First-principles data

PBE0 gives the sodium manganese iron oxide NaMn2FeO6 (Pnma) a magnetic moment of 1.0 μB/formula unit.
GGA-PBEsol gives the hafnium niobium chromium carbide HfNb2CrC4 (R3m) (remark: another spin order may be lower) a magnetic moment of 1.59 μB/formula unit.
rVV10 predicts that VSTe (P2/m) (remark: another spin order may be lower) has a magnetic moment of 0.65 μB/formula unit.
r2SCAN+U predicts that the lanthanum vanadium oxide La3VO6 (Cmc2_1) has a magnetic moment of 2.0 μB/formula unit.
HSE06+D3 gives GeSeS (P2_1/c) a magnetic moment of 0.00 μB/formula unit.
r²SCAN predicts that the titanium nickel boride TiNi2B2 (I4/mmm) has a magnetic moment of 0.00 μB/formula unit.
HISS predicts that Be3Mn3Se4Te2 (P3m1) (remark: not the ground state) has a magnetic moment of 15.0 μB/formula unit.
r²SCAN gives the cobalt rhodium sulfide CoRhS3 (R-3) a magnetic moment of 0.00 μB/formula unit.
r²SCAN predicts that Al2B2P2O11 (Imm2) has a magnetic moment of 0.00 μB/formula unit.
r2SCAN+rVV10 gives CaY2Th4Se12 (P-31m) a magnetic moment of 0.00 μB/formula unit.
r²SCAN gives intermetallic Ta5Ni6Sn6 (Cm) a magnetic moment of 0.00 μB/formula unit.
RPBE gives the scandium manganese iron oxide Sc2MnFeO6 (R3) (remark: another spin order may be lower) a magnetic moment of 1.0 μB/formula unit.
r²SCAN predicts that intermetallic SmPd6In (P4/mmm) (remark: 4f moments left out) has a magnetic moment of 0.00 μB/formula unit.
vdW-DF-cx gives h-BN a magnetic moment of 0.00 μB/formula unit.
r²SCAN predicts that Ni3Sn-type LaAl3 has a magnetic moment of 0.00 μB/formula unit.
r2SCAN+rVV10 predicts that CuScSe2 (I-42d) has a magnetic moment of 0.00 μB/formula unit.